DFT results

1. CuInGeS4 [I-4]: r²SCAN D$_{calc}$ 4.017 g cm⁻³, ⟨d$_{NN}$⟩ 2.279 angstrom, lattice constant a 5.574 angstrom, c lattice constant 10.09 angstrom, average Ge-site bond length (4 nearest neighbors) 2.233 angstrom; vs measured: CuInGeS4 (tetragonal): density 4.0777 g/cm³ (calculated from X-ray cell)
2. LaNi2Sn2 [I4/mmm]: r²SCAN D$_{calc}$ 7.88 g cm⁻³
3. ZnAsP [#24]: r²SCAN D$_{calc}$ 4.75 g cm⁻³, formation energy with respect to competing phases 111 meV atom⁻¹, crystal binding energy relative to isolated atoms 2.74 eV atom⁻¹
4. L10 FePd: PBEsol (remark: not the ground state) D$_{calc}$ 10.26 g cm⁻³, ⟨d$_{NN}$⟩ 2.632 angstrom, lattice constant a 2.680 angstrom, c lattice constant 3.654 angstrom, average Pd-site bond length (12 nearest neighbors) 2.648 angstrom; vs measured: a = 2.73, c = 3.73 Å (L1_0, small primitive tetragonal cell)
5. amorphous Ta$_{16}$Si$_{6}$Al$_{4.7}$Ti$_{4.7}$O$_{68.6}$: r2SCAN+rVV10 (remark: a learned potential made the glass) material density 5.59 g cm⁻³
6. TlMoBr$_{6}$ [#225]: r²SCAN D$_{calc}$ 3.412 g cm⁻³, ⟨d$_{NN}$⟩ 2.592 angstrom, lattice constant a 11.49 angstrom, average distance from the Br site to its first coordination shell 2.499 angstrom
7. BaGe$_{2}$O$_{4}$ [#2]: r²SCAN D$_{calc}$ 4.91 g cm⁻³, formation energy with respect to competing phases 30 meV atom⁻¹, crystal binding energy relative to isolated atoms 5.18 eV atom⁻¹
8. monoclinic benzene (C$_{6}$H$_{6}$) [#14]: HSE06+D3 D$_{calc}$ 1.131 g cm⁻³, ⟨d$_{NN}$⟩ 1.083 angstrom, ∠(a, c) of the conventional cell 111.5 deg, shortest H–X distance (X in the first shell) 1.083 angstrom, longest H–X distance (X = first-shell neighbor) 1.083 angstrom
9. ZnNi$_{3}$ [#139]: r²SCAN D$_{calc}$ 9.09 g cm⁻³, formation energy with respect to competing phases 21 meV atom⁻¹, crystal binding energy relative to isolated atoms 3.94 eV atom⁻¹, density of states at the Fermi level 0.75 per eV per atom
10. amorphous iron-cobalt-boron-phosphorus (55 at.% Fe, 18 at.% Co, 8 at.% B and 19 at.% P): r²SCAN (remark: a learned potential made the glass) material density 7.20 g cm⁻³
11. BiIn2Se4 [Imma]: r2SCAN+rVV10 D$_{calc}$ 6.14 g cm⁻³, formation energy with respect to competing phases 87 meV atom⁻¹, crystal binding energy relative to isolated atoms 3.17 eV atom⁻¹, density of states at the Fermi level 0.24 per eV per atom
12. amorphous phosphorus-tellurium-sulfur (15 at.% P, 50 at.% Te and 35 at.% S): r2SCAN+rVV10 (remark: a learned potential made the glass) material density 4.25 g cm⁻³
13. BiAgO$_{2}$ [#29]: optB86b-vdW D$_{calc}$ 8.85 g cm⁻³, formation energy with respect to competing phases 31 meV atom⁻¹
14. Cu$_{2}$Ti$_{4}$W$_{2}$Ta [#12]: r²SCAN D$_{calc}$ 10.30 g cm⁻³, ⟨d$_{NN}$⟩ 2.651 angstrom, lattice constant a 13.09 angstrom, cell length b 4.283 angstrom, c lattice constant 5.393 angstrom, ∠(a, c) of the conventional cell 112.3 deg
15. Cu2Zn3 [P-3m1]: r²SCAN D$_{calc}$ 7.587 g cm⁻³, ⟨d$_{NN}$⟩ 2.451 angstrom, lattice constant a 4.065 angstrom, c lattice constant 4.943 angstrom, average distance from the Zn site to its first coordination shell 2.647 angstrom
16. amorphous Sn28Ga27In27Zn18 oxide: r2SCAN+rVV10 (remark: a learned potential made the glass) material density 6.22 g cm⁻³
17. amorphous Zr81Ba19 oxide: r2SCAN+rVV10 (remark: a learned potential made the glass) material density 5.36 g cm⁻³
18. CsCl-type AlSc: r²SCAN D$_{calc}$ 3.12 g cm⁻³, formation energy with respect to competing phases 6 meV atom⁻¹, crystal binding energy relative to isolated atoms 4.28 eV atom⁻¹, density of states at the Fermi level 0.36 per eV per atom
19. GeSi64 [P-43m]: r²SCAN D$_{calc}$ 2.38 g cm⁻³
20. CuYSi [#194]: r²SCAN D$_{calc}$ 5.37 g cm⁻³, formation energy with respect to competing phases -66 meV atom⁻¹, crystal binding energy relative to isolated atoms 4.96 eV atom⁻¹, density of states at the Fermi level 0.41 per eV per atom
21. InMnAsO$_{5}$ [#129]: r2SCAN+U+rVV10 D$_{calc}$ 5.13 g cm⁻³, formation energy with respect to competing phases 115 meV atom⁻¹
22. HgTl$_{2}$GeTe$_{4}$ [#121]: r2SCAN+rVV10 D$_{calc}$ 7.84 g cm⁻³, formation energy with respect to competing phases -15 meV atom⁻¹, crystal binding energy relative to isolated atoms 2.68 eV atom⁻¹
23. Os$_{2}$PuSi$_{2}$ [#139]: r²SCAN D$_{calc}$ 13.3 g cm⁻³
24. Mg$_{32}$Se$_{31}$ [#221], NM calculation: r2SCAN+rVV10 D$_{calc}$ 4.16 g cm⁻³, crystal binding energy relative to isolated atoms 3.68 eV atom⁻¹
25. amorphous cobalt-tantalum-silicon (67 at.% Co, 18 at.% Ta and 15 at.% Si): r²SCAN (remark: a learned potential made the glass; some cells are partly ordered) material density 10.5 g cm⁻³
26. NdCo4B4 [P42/n]: r²SCAN D$_{calc}$ 7.54 g cm⁻³, formation energy with respect to competing phases -5 meV atom⁻¹, density of states at the Fermi level 0.42 per eV per atom
27. PtZrSc$_{2}$ [#63]: r²SCAN D$_{calc}$ 7.26 g cm⁻³
28. Ga$_{10}$CoLa$_{2}$ [#139]: r²SCAN D$_{calc}$ 7.00 g cm⁻³
29. amorphous As20Ge16Te35Se29: r2SCAN+rVV10 (remark: a learned potential made the glass) material density 4.914 g cm⁻³, modulus of elasticity in tension 19.185 GPa, average coordination number 2.540, mean bond distance 2.538 angstrom, formation energy E$_{f}$ -0.011 eV atom⁻¹
30. Ni$_{2}$Na$_{2}$C$_{6}$O$_{15}$ [#167]: r2SCAN+U D$_{calc}$ 2.69 g cm⁻³, formation energy with respect to competing phases 145 meV atom⁻¹
31. SnSi$_{2}$O$_{6}$ [#5]: r²SCAN D$_{calc}$ 3.566 g cm⁻³, ⟨d$_{NN}$⟩ 1.652 angstrom, lattice constant a 9.214 angstrom, cell length b 4.837 angstrom, c lattice constant 5.660 angstrom, ∠(a, c) of the conventional cell 90.58 deg
32. Os$_{3}$TiZrSc [#99]: r²SCAN D$_{calc}$ 12.91 g cm⁻³, formation energy with respect to competing phases 32 meV atom⁻¹, crystal binding energy relative to isolated atoms 7.03 eV atom⁻¹, density of states at the Fermi level 0.33 per eV per atom